Simulation summary

According to r²SCAN, from the elastic constants, YIn(BO<sub>3</sub>)<sub>2</sub> in R-3 has a longitudinal sound speed of a polycrystal of 7.22 km/s, a shear sound speed of a polycrystal of 3.74 km/s and a Debye temperature from the elastic constants of 548 K.